rigid-ion Morse (force field) run on rhombohedral NiZrO3 [R-3] finished: cell volume (hexagonal axes, 30 atoms) = 352.5 Å³, volume per atom = 11.75 Å³
LDA run on Ga4SbAs3 [P-43m] finished: cell volume (8 atoms) = 188.7 Å³